compound & space group & case & method & result \\
\hline
Na2UW2O10 & P-1 & holes & r2SCAN with spin–orbit coupling & Seebeck coefficient α for a doping density of 1e+18/cm³ at 600 K 716 uV/K; Seebeck coefficient α for a doping density of 1e+19/cm³ at 600 K 517 uV/K; Seebeck coefficient α for a doping density of 1e+20/cm³ at 600 K 319 uV/K; Seebeck coefficient α for a doping density of 1e+21/cm³ at 600 K 122 uV/K \\
Y$_{2}$PS & P4/mmm & - & r2SCAN & 11 component of the elastic stiffness tensor in Voigt notation 177 GPa; 12 component of the elastic stiffness tensor in Voigt notation 80.6 GPa; 13 component of the elastic stiffness tensor in Voigt notation 28.7 GPa; 33 component of the elastic stiffness tensor in Voigt notation 234 GPa; 44 component of the elastic stiffness tensor in Voigt notation 48.5 GPa; 66 component of the elastic stiffness tensor in Voigt notation 99.8 GPa \\